Simulation summary

Formula  Space group  Method  Absorption cross section per unit volume of a small sphere in water from 400 to 700 nm [μm²/μm³]  Absorption cross section per unit volume of a small sphere in water from 700 to 1350 nm [μm²/μm³]
Sr2Pt5Ga4  Fmmm  r2SCAN  24  4.8
tetragonal RuCrV2  P4/mmm  r2SCAN  7.1  3.5